Calculations on lithium scandium sulfide (LiScS2) (R-3m, rhombohedral) with DFT (r2SCAN) yield a cell volume (hexagonal axes) of 215.5 Å³ and a number of atoms in the cell of 12. With PET-OMAD-S (machine-learned potential), we obtain for lutetium copper oxide (LuCuO2) (P63/mmc, hexagonal) a cell volume of 113.9 Å³ and a number of atoms in the cell of 8. With r²SCAN+rVV10, we obtain for B2O3 (C2, monoclinic) a unit cell volume (Z = 12) of 815.4 Å³. With EAM (force field), we obtain for FeCoPd4 (P4/mmm) a unit cell volume (Z = 1) of 82.41 Å³. Calculations on titanium tungsten tin sulfide (TiW2SnS8) (C2/m, monoclinic) with GFN1-xTB (tight binding) yield a unit cell volume of 444.4 Å³ and a number of formula units Z of 2. Calculations on KTlCl2 (P4/mmm) with r²SCAN+rVV10 yield a unit cell volume (4 atoms) of 106.8 Å³. Calculations on silver bismuth oxide (Ag3BiO4) (P-43n, cubic) with DFT (r2SCAN) yield a unit-cell volume (16 atoms) of 230.9 Å³. Calculations on intermetallic CoPdZn2 (Fm-3m, cubic) with DFT (PBEsol) yield a cell volume V of 200.5 Å³, a number of atoms in the cell of 16 and a volume per atom of 12.53 Å³. Calculations on intermetallic Ta4Pd5Pt (Cmmm, orthorhombic) with r²SCAN+SOC yield a volume of the conventional unit cell of 317.2 Å³ and a number of formula units Z of 2. Calculations on rubidium platinum phosphide (RbPt4P) (P4/mmm, tetragonal) with DFT (r2SCAN) yield a conventional cell volume of 128.9 Å³ and a number of atoms in the cell of 6. With DFT (PBEsol), we obtain for Ge3S2Se (I4/mmm, tetragonal) a conventional cell volume of 238.6 Å³ and a number of atoms in the cell of 12. Calculations on Ni2CuSn (P4/mmm) with DFT (r2SCAN) yield a conventional cell volume of 51.79 Å³ and a number of formula units Z of 1. With DFT (r2SCAN), we obtain for indium gallium antimonide (In3GaSb4) (R3m, rhombohedral) a unit cell volume (hexagonal axes) of 807.5 Å³ and a number of atoms in the cell of 24. Calculations on tin germanide (SnGe2) (P-6m2, hexagonal) with DFT (PBE) yield a cell volume (Z = 4) of 334.4 Å³ and a volume per atom of 27.87 Å³. Calculations on RuPdGa2 (P4/mmm) with DFT (r2SCAN) yield a unit cell volume (4 atoms) of 55.62 Å³ and a volume per atom of 13.90 Å³. With DFT (r2SCAN), we obtain for rubidium lutetium magnesium sulfide (RbLuMgS3) (Cmcm, orthorhombic) a conventional cell volume (Z = 4) of 629.5 Å³.